PET-OMat-S (machine-learned potential) gives WRh2 (Immm, #71) a formation energy from the elements of -0.19 eV per atom.

r²SCAN gives Fe4Pt5Al (P4/mmm, #123) a formation energy from the elements of -0.48 eV per atom.

r²SCAN+U predicts that Ni2FeInMo2O8 (Pmma, #51) has a formation energy from the elements of -1.68 eV per atom.

r²SCAN predicts that TaIr2 (Fd-3m, #227) has a formation energy from the elements of -0.24 eV per atom.

r²SCAN predicts that Cu8Au4Ge (Pmm2) has a formation energy from the elements of 0.05 eV per atom.

r²SCAN predicts that Ir3Zn5 (I4/mmm, #139) has a formation energy from the elements of -0.22 eV per atom.

rev-vdW-DF2 predicts that TaMoReSe6 (Cm, #8) has a formation energy from the elements of -0.65 eV per atom.

r²SCAN gives ScCo8Ru8InAl14 (P-4m2, #115) a formation energy from the elements of -0.58 eV per atom.

PET-OMat-S (machine-learned potential) gives Ir4Pt2AlCo5 (I4/mmm, #139) a formation energy from the elements of -0.13 eV per atom.

BEEF-vdW gives Y6Zn4InGa (C2/m, #12) a formation energy from the elements of -0.44 eV per atom.

r²SCAN predicts that CaSc2SiN4 (Cmcm, #63) has a formation energy from the elements of -1.72 eV per atom.

r²SCAN predicts that WFe4Ir (F-43m) has a formation energy from the elements of 0.03 eV per atom.

r²SCAN gives Co4Ni7Rh (P-1, #2) a formation energy from the elements of 0.00 eV per atom.

r²SCAN+rVV10 gives Sr3Se2I2 (C2/m) a formation energy from the elements of -2.14 eV per atom.

r²SCAN+rVV10 gives BiAl3O6 (R-3, #148) a formation energy from the elements of -2.80 eV per atom.

r²SCAN gives Ba5Ir2O12 (R-3m, #166) a formation energy from the elements of -2.01 eV per atom.